{"formula": "CoAl2", "sg": "P-3m1", "xc": "DFT (PBE)", "remark": "other calculations of this phase find no net moment", "net moment [μB/formula unit]": 0.51}